DFT results

Crystal  Symmetry  System  Theory  Remark  Result  expt.
orthorhombic Na3POS3  Cmc21, #36  -  r²SCAN  -  largest longitudinal component of the piezoelectric stress tensor in any direction 0.34 C/m2; highest longitudinal piezoelectric charge constant d 9.1 pC/N; maximum piezoelectric strain constant in shear 12.7 pC/N; abs(dh) 0.2 pC/N; maximum longitudinal piezoelectric voltage coefficient g33* 163 mV m/N; square of the maximum thickness-mode electromechanical coupling factor 3.9 %  -
trigonal Co3Ni2Cu5  P3m1, #156  point defect Pd_Cu (site 2 of 5), Pd doping level: 5%  GGA-PBEsol  doubtful: differences from other cells or methods may come from unequal k-meshes, smearings or other settings  spin polarization near EF -50.32 %; total spin moment ms of the cell 23.93 Bohr magnetons  -
monoclinic K2Sr3Br8  C2/m, #12  -  r²SCAN+rVV10  -  hole mass 6° off the bc-plane normal 5.1 m0; b-axis hole effective mass 8.5 m0; hole effective mass at 6° from the c axis 29 m0  -
triclinic C21H19N3O4  P1, #1  -  r²SCAN+rVV10  -  stiffness matrix element C24 -7.0 GPa; stiffness matrix element C25 1.7 GPa; stiffness matrix element C26 -4.5 GPa; stiffness matrix element C34 -3.9 GPa; stiffness matrix element C35 3.0 GPa; stiffness matrix element C36 -2.7 GPa  -
orthorhombic HfZr2CoRh2Al3  Amm2, #38  -  r²SCAN  -  stiffness matrix element C11 177 GPa; stiffness matrix element C12 145 GPa; stiffness matrix element C13 140 GPa; stiffness matrix element C22 228 GPa; stiffness matrix element C23 108 GPa; stiffness matrix element C33 226 GPa  -
trigonal Al4Cr2O9  P-3c1, #165  -  r²SCAN+U  -  formation energy per atom -3.0 eV per atom  -
skutterudite CoAs3  -  structure relaxed at the r²SCAN level  B3LYP  -  calculated lowest direct bandgap 0.87 eV  band gap = 0.18 eV (skutterudite, polycrystal, hot-pressed, thermal gap from resistivity)
beta-Li3PO4  -  point defect F_O, 2a (0, 0.82, 0.83)  HSE  -  (+1/-1) level relative to the valence band maximum 5.14 eV; (+1/-1) level's depth below the conduction band minimum 2.87 eV  -